Calculated properties

orthorhombic Au2 Cl3 P3 Ta2 [Amm2, #38] was studied in WC, where its cell volume (20 atoms) equals 369.8 Å³ and its volume per atom equals 18.49 Å³.